DFT results

## ZrTeSe in #156
HSE06 results
computed band gap energy Eg of the free-standing monolayer: 0.38 eV

## ScRh2Si2 in #139
r2SCAN results
Re εr at 633 nm wavelength: -1.8
imaginary dielectric function ε2(633 nm): 20

## Mo2Ir3Co3 in Pm, +1.5% uniaxial strain along [100], other dimensions held
r2SCAN results
mean distance to the closest neighbouring atom: 2.598 Å
shortest bond length from Ir to its first coordination sphere: 2.587 Å
longest Ir–neighbour distance in the first coordination sphere: 2.815 Å

## P213 PtAl(100) on P2/c InNbO4(11-1)
r2SCAN+rVV10 with HSE06 band edges results
remark: this method failed a lab check: a barrier's change between two metals on one substrate
barrier height ΦBn: 1.59 eV
barrier height ΦBp: 3.28 eV

## TiPdGe in #189, biaxially strained by +3.6% in the (0001) plane
HSE06 results
remark: without LO-TO splitting
highest-frequency Γ mode without LO–TO splitting: 250 cm-1

## Ag2HgSnTe4 in #82
r2SCAN+rVV10 results
D_calc: 6.51 g cm⁻³
energy above the convex hull of competing phases: 16 meV/atom
cohesive energy: 2.71 eV per atom

## PtCuZn4 in #12
r2SCAN results
Re εr at 633 nm wavelength: -11
imaginary dielectric function ε2(633 nm): 11

## La3Mg4Ni4 in #71
r2SCAN results
average La Bader charge: 1.15 e
average Mg Bader charge: 1.33 e
average Ni Bader charge: -2.20 e

## C20H14CdN16S2 in #2
r2SCAN+rVV10 results
bulk modulus K: 19 GPa

## Mn2Fe3Sn(PO4)6 in #1
r2SCAN+U results
DOS(EF): 0.16 per eV per atom

## Sc5Ir4In in P4/mmm
r2SCAN results
bulk modulus K: 130 GPa

## K2GaNpO6 in #225
r2SCAN results
first-neighbor distance r(Ga–O): 2.01 Å
first-neighbor distance r(Np–O): 2.02 Å
first-neighbor distance r(K–O): 2.85 Å